DFT results

CoNi3In4 in Im-3m, No. 229 by PBEsol (remark: without LO-TO splitting) → top optical phonon 213 cm-1
Li4AgNI2 in Immm, No. 71 by r2SCAN (remark: without LO-TO splitting) → top optical phonon 602 cm-1
Hg4MgSe4Te in Imm2 by PBEsol (remark: without LO-TO splitting) → top optical phonon 275 cm-1
La3BiO6 in R-3, No. 148 by HSE06 (remark: without LO-TO splitting) → top optical phonon 524 cm-1
C6H6N2OS2 in P21, No. 4, at a pressure of 2 GPa by rVV10 (remark: without LO-TO splitting) → top optical phonon 3392 cm-1
SbAsP2 in Cm by r2SCAN+rVV10 (remark: without LO-TO splitting) → top optical phonon 436 cm-1
V5Ni in P2/m, No. 10, (001) plane strained biaxially by +1.5%, remaining dimensions unchanged by PBEsol (remark: doubtful: it relaxed to a cell whose proportions differ from the given one's by over 8%; without LO-TO splitting) → top optical phonon 289 cm-1
BaSrTiSe4 in P21/m, No. 11 by r2SCAN+rVV10 (remark: has imaginary modes; without LO-TO splitting) → top optical phonon 376 cm-1